DFT results

| formula | space group | theory | result |
|---|---|---|---|
| MgCuCd2Se4 | I-42m, #121 | BEEF-vdW | unit cell volume 438.6 Å³; number of formula units Z 2 |
| ordered Hf0.25Ti0.75N | Cmmm, #65 | r²SCAN | unit cell volume 161.1 Å³; number of atoms in the cell 16 |